{"formula": "lonsdaleite Si", "case": "B(Si)", "xc": "hybrid DFT (HSE06)", "(-1/0) defect level above the top of the valence band [eV]": 0.04, "(-1/0) defect level below the bottom of the conduction band [eV]": 0.93, "observed": "Si (Fd-3m): defect level above the valence band 0.045 eV (for B, shallow acceptor), defect level above the valence band 0.045 eV (for B, acceptor, -/0)"}
{"formula": "melt-quenched amorphous Al40O60", "case": "Au(Al), site-averaged", "xc": "DFT (r2SCAN)", "remark": "the same calculation in HSE06 failed its lab check; a learned potential made the glass", "(0/+1) defect level above the top of the valence band [eV]": 0.06, "(-1/0) defect level above the top of the valence band [eV]": 1.64, "(-2/-1) defect level above the top of the valence band [eV]": 2.08, "(-2/0) defect level above the top of the valence band [eV]": 1.86}
{"formula": "DyMoO4Cl", "sg": "C2/m", "case": "Dy vacancy", "xc": "hybrid DFT (HSE06)", "remark": "4f levels left out", "(-2/-1) defect level above the top of the valence band [eV]": 2.15, "(-2/-1) defect level below the bottom of the conduction band [eV]": 1.65, "(-3/-2) defect level above the top of the valence band [eV]": 2.32, "(-3/-2) defect level below the bottom of the conduction band [eV]": 1.49}
{"formula": "wurtzite AlN", "sg": "P63mc, hexagonal", "case": "Li(Al)–H(i) pair", "xc": "hybrid DFT (HSE06)", "(0/+1) defect level above the top of the valence band [eV]": 0.52, "(0/+1) defect level below the bottom of the conduction band [eV]": 5.08, "(-1/0) defect level above the top of the valence band [eV]": 1.08, "(-1/0) defect level below the bottom of the conduction band [eV]": 4.51, "(-3/-1) defect level above the top of the valence band [eV]": 5.03, "(-3/-1) defect level below the bottom of the conduction band [eV]": 0.57}
{"formula": "rutile SnO2", "case": "Pt(Sn)", "xc": "hybrid DFT (HSE06)", "(0/+1) defect level above the top of the valence band [eV]": 0.77, "(0/+1) defect level below the bottom of the conduction band [eV]": 2.07}
{"formula": "kesterite Cu2ZnGeS4", "case": "H(i)", "xc": "r2SCAN with HSE06 band edges", "(-1/+1) defect level above the top of the valence band [eV]": 1.20, "(-1/+1) defect level below the bottom of the conduction band [eV]": 0.70}
{"formula": "melt-quenched amorphous Ga40O60", "case": "La(Ga), site-averaged", "xc": "DFT (r2SCAN)", "remark": "the same calculation in HSE06 failed its lab check; a learned potential made the glass", "(0/+1) defect level above the top of the valence band [eV]": 0.22}
{"formula": "NASICON-type RbSn2(PO4)3", "case": "V(Sn), multiplicity 6, Wyckoff letter c, fractional position 0, 0, 0.34", "xc": "hybrid DFT (HSE06)", "(-3/-2) defect level above the top of the valence band [eV]": 3.41, "(-3/-2) defect level below the bottom of the conduction band [eV]": 2.29, "(-4/-3) defect level above the top of the valence band [eV]": 3.52, "(-4/-3) defect level below the bottom of the conduction band [eV]": 2.18}
{"formula": "Al4GeO8", "sg": "C2/m, monoclinic", "case": "Al(Ge)", "xc": "r2SCAN with HSE06 band edges", "remark": "further charges may be stable", "(-1/0) defect level above the top of the valence band [eV]": 1.94, "(-1/0) defect level below the bottom of the conduction band [eV]": 4.01}
{"formula": "HfO2", "sg": "Pca21", "case": "In on Hf's site", "xc": "DFT (r2SCAN)", "(-1/0) defect level above the top of the valence band [eV]": 0.03}
{"formula": "IrSbTe", "sg": "P213, cubic", "case": "Br(Te)", "xc": "DD-RSH-CAM", "remark": "further charges may be stable", "(0/+1) defect level above the top of the valence band [eV]": 1.01, "(0/+1) defect level below the bottom of the conduction band [eV]": 0.03}
{"formula": "MgTeO4", "sg": "P2/c, monoclinic", "case": "Mg(i)", "xc": "hybrid DFT (HSE06)", "remark": "further charges may be stable", "(0/+2) defect level above the top of the valence band [eV]": 2.76, "(0/+2) defect level below the bottom of the conduction band [eV]": 0.86}